r2SCAN run on monoclinic SrCd(SeO3)2 [P21/c] finished: bulk elastic modulus = 34 GPa